First-principles data

[GGA-PBEsol] anatase HfO₂: unit-cell volume (Z = 4) = 167.0 Å³
[r²SCAN] La3Y3Mg2InAl3 (space group Imm2): unit-cell volume = 651.7 Å³, number of atoms in the cell = 24
[TPSS] AuPt (space group Pm3̄m, cubic): unit-cell volume (Z = 1) = 32.81 Å³
[GGA-PBEsol] AlGa₂B₂As₅ (space group Cm, monoclinic): unit-cell volume = 373.3 Å³, number of atoms in the cell = 20, volume per atom = 18.67 Å³
[GGA-PBEsol] AlGa₄Ir (space group I4/mcm, tetragonal): unit-cell volume = 393.5 Å³, number of formula units Z = 4, volume per atom = 16.40 Å³
[r²SCAN] ZnPdZr₄ (space group P4/mmm, tetragonal): unit-cell volume (6 atoms) = 120.8 Å³, volume per atom = 20.14 Å³
[r²SCAN] CrTi₂C₃ (space group P6₃/mmc, hexagonal): unit-cell volume (Z = 2) = 113.0 Å³, volume per atom = 9.420 Å³
[r²SCAN] Bi₂GeO₅ (space group Cmc2₁, orthorhombic): unit-cell volume (32 atoms) = 468.6 Å³
[r²SCAN] AlZn₂Ti (space group P4/mmm, tetragonal): unit-cell volume (Z = 1) = 59.00 Å³
[GGA-PBEsol] Cu2HgGeSe2Te2 (space group Fmm2): unit-cell volume = 810.1 Å³, number of formula units Z = 4
[HSE] Mo₂HfSi₂C₅ (space group P3m1, trigonal): unit-cell volume = 122.1 Å³, number of formula units Z = 1
[OFR2] HfTiGa2Sb2 (space group Imma): unit-cell volume (24 atoms) = 476.4 Å³